Simulation summary

When GaScAl2O6 (I-42m) is calculated with MACE-MPA-0 (machine-learned potential), the cell volume V is 192.0 Å³, the number of atoms in the cell is 20 and the volume per atom is 9.598 Å³.

We ran r2SCAN+rVV10 on AgPbSF (P4bm) and found that its cell volume V is 300.8 Å³ and its number of formula units Z is 4.

We ran r2SCAN+rVV10 on InSb3O6 (I-42m) and found that its cell volume V (Z = 8) is 1209 Å³.

When CuSe2Cl (I2_12_12_1) is calculated with r2SCAN+rVV10, the cell volume V (Z = 4) is 381.9 Å³.